Calculated properties

formula, symmetry, method, result
triclinic F6 Fe1 Sr1, "P-1, no. 2", r²SCAN+U, saturation magnetic polarisation Js 0.46 T
alpha-VO(TeO3), "P2_1/c, no. 14", r²SCAN+U, saturation magnetic polarisation Js 0.15 T
TlIn2PuI6, R3, r²SCAN+U, saturation magnetic polarisation Js 0.12 T
hexagonal Au1 N2 Sc3, "P6_3/mmc, no. 194", DFT (r2SCAN), saturation magnetic polarisation Js 0.077 T; P(EF) -20 %
FrEuMnSe3, Cmcm, r²SCAN+rVV10, saturation magnetic polarisation Js 0.66 T; P(EF) 100 %
VNi3Pt, Cm, DFT (r2SCAN), saturation magnetic polarisation Js 0.20 T; P(EF) -51 %
cubic Br6 Cs2 Gd1 K1, "Fm-3m, no. 225", r²SCAN+rVV10, saturation magnetic polarisation Js 0.20 T
monoclinic Ag3 Ca1 O13 P3, "P2_1/m, no. 11", DFT (r2SCAN), saturation magnetic polarisation Js 0.009 T; P(EF) -21 %
orthorhombic Al1 Au1 Sc2, "Amm2, no. 38", DFT (r2SCAN), saturation magnetic polarisation Js 0.038 T; P(EF) 2 %
monoclinic Co1 Ir1 Ni2 Rh1, "P2_1/m, no. 11", DFT (r2SCAN), saturation magnetic polarisation Js 0.90 T; P(EF) -34 %
orthorhombic B1 Ce1 S3, "Pna2_1, no. 33", DFT (r2SCAN), saturation magnetic polarisation Js 0.11 T
triclinic Ba1 Bi1 Eu1 O6 Sr1, "P-1, no. 2", DFT (r2SCAN), saturation magnetic polarisation Js 0.44 T
tetragonal Eu4 F10 Rb1, "I4/mmm, no. 139", DFT (r2SCAN), saturation magnetic polarisation Js 1.25 T; P(EF) 100 %
hexagonal Ir3 Ni3 Ru1, "P6_3/m, no. 176", DFT (r2SCAN), saturation magnetic polarisation Js 0.28 T; P(EF) -22 %
rhombohedral S7 Se1 Ta3 W1, "R3m, no. 160", r²SCAN+rVV10, saturation magnetic polarisation Js 0.096 T; P(EF) -50 %
rhombohedral Hf3 V1 Zn8, "R3m, no. 160", DFT (r2SCAN), saturation magnetic polarisation Js 0.085 T; P(EF) -3 %
tetragonal Ag3 Cr1 S4, "I-42m, no. 121", DFT (r2SCAN), saturation magnetic polarisation Js 0.067 T; P(EF) 95 %
monoclinic Al1 Ce2 O6 V1, "P2_1/c, no. 14", r²SCAN+U, saturation magnetic polarisation Js 0.41 T
Cs2LaCeS4, P2/m, r²SCAN+rVV10, saturation magnetic polarisation Js 0.046 T
rhombohedral Fe6 Ge1 Ir1, "R-3m, no. 166", DFT (r2SCAN), saturation magnetic polarisation Js 2.03 T; P(EF) -41 %
Rb3Ba2US6, C2/m, r²SCAN+rVV10, saturation magnetic polarisation Js 0.031 T
triclinic Ba1 Cl1 O4 Ru1, "P-1, no. 2", DFT (r2SCAN), saturation magnetic polarisation Js 0.078 T
tetragonal Ba1 La1 Ni1 O4, "I4mm, no. 107", r²SCAN+U, saturation magnetic polarisation Js 0.12 T; P(EF) 100 %
orthorhombic Au1 La4 Zn1, "Pnma, no. 62", DFT (r2SCAN), saturation magnetic polarisation Js 0.031 T; P(EF) -8 %
Ce3Pt4, R-3, DFT (r2SCAN), saturation magnetic polarisation Js 0.22 T; P(EF) 62 %
orthorhombic Al1 Cr1 Se3, "Cmc2_1, no. 36", r²SCAN+rVV10, saturation magnetic polarisation Js 0.31 T
monoclinic Ba1 F7 Fe2, "P2_1/c, no. 14", r²SCAN+U, saturation magnetic polarisation Js 0.086 T
hexagonal Ni1 Ti2 Zn3, "P6/mmm, no. 191", DFT (r2SCAN), saturation magnetic polarisation Js 0.089 T; P(EF) 21 %
L12 TiCo3, -, DFT (r2SCAN), saturation magnetic polarisation Js 0.71 T; P(EF) -93 %
trigonal Cu1 F9 Mn2, "P-3m1, no. 164", r²SCAN+U, saturation magnetic polarisation Js 0.43 T; P(EF) 100 %
tetragonal Co3 Sc1 Ti2, "P4/mmm, no. 123", DFT (r2SCAN), saturation magnetic polarisation Js 0.28 T; P(EF) 72 %
tetragonal Fe1 Mn4 Rh5, "P4/mmm, no. 123", DFT (r2SCAN), saturation magnetic polarisation Js 1.82 T; P(EF) 69 %